Simulation summary

Calculations on Cs₂SeI (I4/mmm) with r2SCAN+rVV10 yield an energy above hull of 54 meV/atom, a cohesive energy of 2.86 eV/atom, a density of 4.51 g/cm³ and a formation energy with spin-orbit coupling of -1.430 eV/atom.
With PBEsol+D3(BJ), we obtain for Rb4HgP2 (R-3m) a lowest optical phonon at the zone centre (negative if imaginary) of 44.31 cm⁻¹.
With r2SCAN+U, we obtain for Li₂VO₉S₂ (I4cm) a rms displacement at 298 K (Li, c) of 0.139 Å, a rms displacement at 298 K (Li, perpendicular to c) of 0.125 Å, a rms displacement at 298 K (V, c) of 0.151 Å, a rms displacement at 298 K (V, perpendicular to c) of 0.073 Å, a rms displacement at 298 K (S, c) of 0.121 Å and a rms displacement at 298 K (S, perpendicular to c) of 0.081 Å.
Calculations on V4Ru4Ir5 (I4/m) with CHGNet 0.3.0 (machine-learned potential) (remark: doubtful: it relaxed to a cell whose proportions differ from the given one's by over 8%) yield a volume of 14.0 Å³/atom.
With r²SCAN, we obtain for YLaGe₂ (Amm2) a wavelength (dip in reflectance) of 740 nm and a reflectance (dip in reflectance) of 41 %.
With r²SCAN, we obtain for Sc4GeAsSe2 (P2/m) an elastic constant (C46) of 14.8 GPa.
With r2SCAN+U+rVV10, we obtain for CoTeO₃ (Pnma) a bulk modulus of 110 GPa.
Calculations on VMgSi₂O₆ (C2/c) with r2SCAN+U yield a shear modulus of 71.5 GPa, a Young's modulus of 182 GPa, a Poisson ratio of 0.27, a density of 3.46 g/cm³, a hydrostatic bulk modulus of 131 GPa and a universal anisotropy index of 0.40.
Calculations on CaBeSi2N4 (I-4) with r²SCAN yield a volume of 10.3 Å³/atom.
Calculations on Zr on Sc's site in ScVO4 (Cmcm) (in the growth that favours it most) with r2SCAN with HSE06 band edges (remark: further charges may be stable) yield a formation energy with Fermi level at valence band top (charge +1) of -2.77 eV and a formation energy with Fermi level at valence band top (charge 0) of 0.97 eV.
Calculations on TiCr₃Mg₂S₈ (R3̄m) with r²SCAN yield a formation energy of -1.32 eV/atom.
Calculations on IrNiBa₂O₆ (Fm3̄m) with r2SCAN+U yield an energy above hull of 0.0 meV/atom, a density of 7.90 g/cm³ and a formation energy with spin-orbit coupling of -2.009 eV/atom.
With r²SCAN, we obtain for Al₅La₃O₁₂ (Ia3̄d) an energy above hull of 70 meV/atom, a cohesive energy of 6.66 eV/atom and a density of 5.18 g/cm³.
Calculations on Zn₂Rh₃Sc₂ (C2/m) with r²SCAN yield an electrons per atom (filled shells, Sc 3d) of 1.8, a band centre from the Fermi level (filled shells, Sc 3d) of -2.41 eV, an electrons per atom (filled shells, Rh 4d) of 8.6, a band centre from the Fermi level (filled shells, Rh 4d) of -2.38 eV, an electrons per atom (filled shells, Zn 3d) of 10 and a band centre from the Fermi level (filled shells, Zn 3d) of -7.20 eV.
Calculations on manganese at the zinc position in cubic ZnS (1-in-16 replacement) with r²SCAN yield a net spin moment of the cell of 5 μB and a largest spin moment on one atom of 4.324 μB.
Calculations on FeLaN₂ (P3₁21) with GGA-PBEsol yield a volume of 13.6 Å³/atom.
With r²SCAN, we obtain for Mo₂WNb₂ (Cmcm) a unscreened plasma energy of free electrons of 7.14 eV, a least unscreened plasma energy over polarisations of 5.99 eV, a lowest plasmon of 10.79 eV, a plasmonic quality −ε1/ε2 at 633 nm of 0.17, a sunlight absorbed by an opaque piece of 33 % and a daylight through a 10 nm film of 17 %.
Calculations on CB electrons in TlPO₃ (P2₁/c) with r2SCAN+SOC yield a highest power factor over relaxation time (300 K) of 6.7 ×10¹⁰ W/(m K² s), a highest power factor over relaxation time (600 K) of 14 ×10¹⁰ W/(m K² s) and a highest power factor over relaxation time (900 K) of 21 ×10¹⁰ W/(m K² s).
With r2SCAN+D3(BJ), we obtain for a neutral platinum-site vacancy (next to 6 Te) in PtSeTe (P3̄m1) (36-atom host supercell) a density of states within about 0.4 eV of the Fermi level of 0.382 states/eV per atom.
Calculations on Tl₂GeBr₂F₂ (I4/mmm) with r2SCAN shifted to the HSE06 gap yield a refractive index at 589 nm (across c) of 2.26 and a refractive index at 589 nm (along c) of 2.51.
Calculations on ZnSc₃C₄ (Immm) with r²SCAN yield a bulk modulus of 159 GPa.
With r2SCAN+rVV10, we obtain for a (001)-oriented surface of MoK₂OCl₅ (Pnma) (Cl termination above OCl and Cl) a surface energy of 0.21 J/m2.
With r²SCAN, we obtain for Ga₄Pt₄Sc₃ (Immm) a mean Bader basin volume (Sc) of 11.0 Å³, a mean Bader basin volume (Pt) of 25.4 Å³ and a mean Bader basin volume (Ga) of 14.5 Å³.
With r²SCAN, we obtain for Rh₂Ni₇Y₃ (R3̄m) a Curie temperature of 230 K, a mean field temperature of 324 K, a Curie Weiss temperature of 304 K and a magnon bandwidth of 642 meV.